* LaNiP2Rh [#129]: r2SCAN Im ε_inter at ħω = 3 eV 15, Im ε_inter at ħω = 5 eV 11
* ScInPbCl6 [P312], +1% uniaxial strain along [0001]: PBEsol strain energy Es 0.049 meV per atom, tension-positive uniaxial stress 0.088 GPa